When a (100) slab of monoclinic WO(SO₄)₂ in P2₁/c (O-terminated, with O beneath) is calculated with r²SCAN+rVV10, the out-of-plane displacement of outer oxygen atoms (positive away from the slab centre) is 0.00 Å. When a Ga-on-P antisite defect (GaP) in monoclinic Sr₃Ga₂P₄ in C2/c (8f lattice site located at 0.12, 0.32, 0.02) is calculated with r²SCAN with HSE06 band edges, the zero-phonon line for electron capture in charge state 0 is 1.08 eV, the reorganisation energy λ for electron capture by a centre of charge 0 is 0.35 eV, the avg. phonon energy (e⁻ capture at q = 0) is 22 meV, the lower bound on the electron–phonon coupling strength (Huang–Rhys S) for electron capture at defect charge 0 is 15.9, the classical electron capture barrier ΔE_b (initial charge 0) is 0.37 eV and the emission peak energy for radiative electron capture in charge state 0 is 0.72 eV.